Simulation summary

Compound	Symmetry	Theory	Result
Ti$_{4}$Ru$_{2}$Ir	P-1	r2SCAN	unit-cell volume (14 atoms) 205.9 Å³
Cu$_{4}$ScAl$_{3}$(SO$_{4}$)$_{8}$	C2/m	r2SCANh	unit-cell volume 1241 Å³; number of formula units Z 2
Be$_{2}$CuGaTe$_{4}$	I-42m	r2SCAN	unit-cell volume 399.3 Å³; number of formula units Z 2
Li$_{3}$ScTiV$_{3}$Co$_{5}$Ge$_{5}$	Imm2	r2SCAN+rVV10	unit-cell volume 454.7 Å³; number of atoms in the cell 36
Rb$_{3}$Mn$_{2}$O$_{4}$	Cmcm	PBE+U	unit-cell volume (Z = 4) 741.2 Å³; volume per atom 20.59 Å³
1T-tin disulfide	-	PBE+D3(BJ)	unit-cell volume 67.28 Å³; number of atoms in the cell 3
Mn$_{2}$SnF$_{6}$	P-31m	r2SCAN	unit-cell volume (9 atoms) 134.7 Å³
lead fluorosilicate	R-3m	r2SCAN+rVV10	unit-cell volume (hexagonal axes, Z = 3) 283.9 Å³; volume per atom 11.83 Å³
Al$_{3}$PAsSb	Cm	PET-OMAD-S+D3(BJ) (machine-learned potential)	unit-cell volume (Z = 2) 277.8 Å³; volume per atom 23.15 Å³
In$_{3}$Al$_{3}$As$_{2}$Sb$_{4}$	P3m1	optB88-vdW	unit-cell volume 369.7 Å³; number of formula units Z 1
CrMoN$_{2}$	P6$_{3}$/mmc	PBEsol	unit-cell volume 70.56 Å³; number of atoms in the cell 8; volume per atom 8.820 Å³
AcFe2Cl8	P-1	r2SCAN+U+rVV10	unit-cell volume 592.5 Å³; number of atoms in the cell 22